When cubic Ga12 Rh1 Y4 (Im-3m) is calculated with r²SCAN, the volume-normalised absorption cross-section of a small spherical particle in water over 400–700 nm is 12 μm²/μm³ and the volume-normalised absorption cross-section of a small spherical particle in water over 700–1350 nm is 4.0 μm²/μm³.
We ran r2SCAN+rVV10 on AsSBr (P21/c) and found that its zz component of the As electric-field-gradient tensor in its principal axis system is -18.1 ×10²¹ V/m², its (Vxx − Vyy)/Vzz at the As site is 0.58, its abs(CQ) for As is 136 MHz, its highest As NQR frequency is 71.6 MHz, its zz component of the S electric-field-gradient tensor in its principal axis system is -16.2 ×10²¹ V/m² and its (Vxx − Vyy)/Vzz at the S site is 0.66.